Q: What does r²SCAN with HSE06 band edges give for a missing Ag atom in Ag₂F₈Zn₃ (C2/m) (remark: further charges may be stable; Its formation energy is below zero at every Fermi level, so either the crystal takes up this defect in bulk, or a competing phase that would limit it isn't listed)?
A: The charge-state transition level (0/-) referenced to the VBM is 1.97 eV and the charge-state transition level (0/-) under the CBM is 1.63 eV.

Task: estimate the r²SCAN with HSE06 band edges result for a missing O atom in O₈ScSe₂V (P2₁/c) (Wyckoff position 4e at (0.5, 0.57, 0.97)).
Answer: charge-state transition level (-/2-) referenced to the VBM 3.55 eV and charge-state transition level (-/2-) under the CBM 0.41 eV

Task: estimate the DD-RSH-CAM result for a Se dopant on a P site in HgP₁₄Pb (Pnma) (on the 8d position, fractional coordinates 0.14, 0.05, 0.14) (remark: further charges may be stable).
Answer: charge-state transition level (+/-) referenced to the VBM 1.57 eV and charge-state transition level (+/-) under the CBM 0.53 eV

Task: estimate the hybrid DFT (HSE06) result for a C dopant on an O site in melt-quenched amorphous Al₂₈.₅₇Mg₁₄.₂₉O₅₇.₁₄ (⟨…⟩ over sites) (remark: this method failed its lab check; a learned potential made the glass).
Answer: charge-state transition level (2+/+) referenced to the VBM 2.57 eV, charge-state transition level (2+/+) under the CBM 2.60 eV, charge-state transition level (+/0) referenced to the VBM 3.02 eV, charge-state transition level (+/0) under the CBM 2.16 eV, charge-state transition level (0/-) referenced to the VBM 3.16 eV and charge-state transition level (0/-) under the CBM 2.01 eV

Task: estimate the r²SCAN with HSE06 band edges result for a N dopant on an O site in La₂Zr₂O₇ (lanthanum zirconate) (C2/m) (Wyckoff site 4i, x = 0.44, y = 0, z = 0.72).
Answer: charge-state transition level (2+/+) referenced to the VBM 1.50 eV, charge-state transition level (2+/+) under the CBM 4.14 eV, charge-state transition level (+/0) referenced to the VBM 1.61 eV, charge-state transition level (+/0) under the CBM 4.03 eV, charge-state transition level (0/-) referenced to the VBM 2.06 eV and charge-state transition level (0/-) under the CBM 3.58 eV

Q: What does hybrid DFT (HSE06) give for a La dopant on a Sr site in GaNbO₆Sr₂ (I4/m) (remark: further charges may be stable)?
A: The charge-state transition level (+/0) referenced to the VBM is 4.35 eV and the charge-state transition level (+/0) under the CBM is 0.60 eV.

Q: What does r²SCAN with HSE06 band edges give for a missing Mg atom in Bi₂Mg₄O₉ (P3̄c1) (Wyckoff position 4d (1/3, 2/3, 0.31)) (remark: further charges may be stable)?
A: The charge-state transition level (3+/2+) referenced to the VBM is 0.83 eV, the charge-state transition level (3+/2+) under the CBM is 2.02 eV, the charge-state transition level (2+/+) referenced to the VBM is 0.83 eV, the charge-state transition level (2+/+) under the CBM is 2.01 eV, the charge-state transition level (+/-) referenced to the VBM is 1.45 eV and the charge-state transition level (+/-) under the CBM is 1.40 eV.

Task: estimate the hybrid DFT (HSE06) result for a F dopant on an O site in Au₂O₁₀Se₃ (Cmc2₁) (Wyckoff site 4a, x = 0, y = 0.29, z = 0.81).
Answer: charge-state transition level (+/0) referenced to the VBM 2.25 eV, charge-state transition level (+/0) under the CBM 0.41 eV, charge-state transition level (0/-) referenced to the VBM 2.58 eV and charge-state transition level (0/-) under the CBM 0.09 eV